Simulation summary

Ta5CN4 (P-6m2), start: PBEsol by G0W0 from PBEsol → G0W0/PBEsol hot-electron lifetime at 2 eV 15.6 fs, electron inelastic mean free path at 2 eV (G0W0 on top of PBEsol) 8.0 nm, G0W0/PBEsol hot-hole lifetime at 2 eV 4.6 fs, hole λ_inel (2 eV, G₀W₀ on PBEsol) 1.2 nm, electron inelastic mean free path at 5 eV (G0W0 on top of PBEsol) 1.3 nm